Calculated properties

1. Sn6Ru4Y in #121, (001) slab, terminated by 2 Sn, with 2 Ru beneath: DFT-r2SCAN tensile surface stress averaged over directions 0.6 N/m
2. NaH2AsO4·H2O in #11, (101) slab, terminated by half a plane of H, with 2 O beneath: r2SCAN+rVV10 tensile surface stress averaged over directions 0.4 N/m
3. antifluorite lithium selenide, (331) slab, Li-terminated, with Se beneath: DFT-r2SCAN tensile surface stress averaged over directions 0.1 N/m
4. CuPt2Mn in #123, (111) slab, CuPt2Mn-terminated, with CuPt2Mn beneath: DFT-r2SCAN tensile surface stress averaged over directions 2.4 N/m
5. SrNi2P2O8 in #2, (001) slab, Sr-terminated, with 2 O beneath: r2SCAN+U tensile surface stress averaged over directions 0.1 N/m
6. Pb3Zr5S in #193, (10-10) slab, Pb-terminated, with Zr beneath: DFT-r2SCAN tensile surface stress averaged over directions 3.1 N/m
7. potassium phosphide (K3P) in #194, (0001) slab, K-terminated, with KP beneath: r2SCAN+rVV10 tensile surface stress averaged over directions 0.6 N/m
8. ordered Sr0.5Ca1.5Sn in #26, (010) slab, Ca-terminated, with Sn beneath: DFT-r2SCAN tensile surface stress averaged over directions -0.3 N/m
9. CrSnO4 in Cmmm, (010) surface, ending in O over CrSnO2: DFT-r2SCAN tensile surface stress averaged over directions 1.9 N/m
10. pyrite-type ZnSe2 in Pa-3, (100) surface, ending in Se over Zn: DFT-r2SCAN tensile surface stress averaged over directions 1.4 N/m